According to r²SCAN+D3(BJ), Bi2S2Se (space group R-3m) (+0.8% uniaxial strain along [1-100]) has a volume per atom of 27.2 A^3/atom.
At the r2SCAN level, Pb2Cu7(AsO4)6 (space group P-1) shows a magnetic moment per atom of 0.03 μB per atom.